DFT results

Task: estimate the r²SCAN result for CaRh5P3 (P4/nmm).
Answer: unit cell volume 278.1 Å³ and number of atoms in the cell 18

Q: What does PBEsol give for Mg2IrCu3 (R-3m)?
A: The unit cell volume (hexagonal axes, 18 atoms) is 258.1 Å³ and the volume per atom is 14.34 Å³.

Q: What does SevenNet-l3i5 (machine-learned potential) give for γ''-NbNi3 (I4/mmm)?
A: The unit cell volume (8 atoms) is 99.36 Å³.

Task: estimate the r²SCAN result for the Ta-W-In compound Ta$_3$W$_2$In (P4/nmm).
Answer: unit cell volume (Z = 4) 443.5 Å³

Task: estimate the PET-MAD-S 1.6 (machine-learned potential) result for AsPS$_4$Sc$_6$ (C2/m).
Answer: conventional cell volume 440.6 Å³, number of atoms in the cell 24 and volume per atom 18.36 Å³

Q: What does r²SCAN give for the La-Fe-Ir-Ga compound LaFeIrGa$_2$ (I$\bar{4}$m2)?
A: The unit cell volume is 186.5 Å³ and the number of atoms in the cell is 10.

Task: estimate the MACE-MPA-0 (machine-learned potential) result for Cd$_2$Hg$_3$Se$_3$Te$_2$ (R3m).
Answer: conventional cell volume (hexagonal axes) 998.3 Å³ and number of formula units Z 3

Q: What does r²SCAN give for CuLi$_4$O$_6$Te (C2/m)?
A: The volume of the conventional unit cell is 238.3 Å³, the number of atoms in the cell is 24 and the volume per atom is 9.930 Å³.

Q: What does r²SCAN give for the Rh-Ag-Sn compound RhAg$_{24}$Sn$_7$ (Imm2)?
A: The unit cell volume is 1183 Å³ and the number of formula units Z is 2.

Q: What does r2SCAN+rVV10 give for AgSc2Se4 (Fd-3m)?
A: The unit cell volume (Z = 8) is 1377 Å³.

Q: What does r²SCAN give for CoRhIn$_2$O$_8$ (cobalt rhodium indium oxide) (P$\bar{1}$)?
A: The cell volume is 133.4 Å³ and the number of atoms in the cell is 12.

Task: estimate the PET-OMat-S (machine-learned potential) result for the Li-Ag-Tl compound Li$_2$AgTl (Fm$\bar{3}$m).
Answer: conventional cell volume (Z = 4) 288.5 Å³

Q: What does r²SCAN give for antimony trioxide (R3m)?
A: The cell volume (hexagonal axes) is 336.9 Å³, the number of formula units Z is 3 and the volume per atom is 22.46 Å³.

Q: What does r²SCAN give for the Ni-Au compound Ni$_7$Au$_2$ (P$\bar{3}$1m)?
A: The unit-cell volume (Z = 1) is 110.9 Å³.

Q: What does r2SCAN+rVV10 give for zinc-blende beryllium sulfide?
A: The cell volume V (Z = 4) is 115.0 Å³.

Task: estimate the r²SCAN result for TiMo$_2$RuC$_2$ (titanium molybdenum ruthenium carbide) (Imm2).
Answer: cell volume V (Z = 2) 145.6 Å³

Q: What does r2SCAN+rVV10 give for InAsSe (C2/m)?
A: The unit cell volume is 310.7 Å³ and the number of formula units Z is 4.

Task: estimate the r2SCAN+rVV10 result for GeOS$_4$V$_3$ (P$\bar{1}$).
Answer: volume of the unit cell (Z = 8) 1182 Å³ and volume per atom 16.42 Å³

Task: estimate the PBEsol result for sodium metaborate (R$\bar{3}$c).
Answer: cell volume (hexagonal axes, 72 atoms) 784.8 Å³

Q: What does PBE give for In$_3$V$_3$N$_8$ (indium vanadium nitride) (Pm)?
A: The volume of the conventional unit cell (Z = 1) is 209.6 Å³.

Q: What does PBEsol give for CdClS$_2$Sb (C2/m)?
A: The volume of the conventional unit cell is 460.7 Å³ and the number of atoms in the cell is 20.

Task: estimate the PBEsol result for Ni3Ge (P63/mmc).
Answer: conventional cell volume 87.67 Å³, number of atoms in the cell 8 and volume per atom 10.96 Å³

Q: What does r²SCAN give for Y3Mg3IrCuAg (P-6)?
A: The volume of the conventional unit cell (9 atoms) is 196.8 Å³.

Task: estimate the r²SCAN result for lead fluoride (Fm$\bar{3}$m).
Answer: volume of the unit cell 206.8 Å³, number of formula units Z 4 and volume per atom 17.24 Å³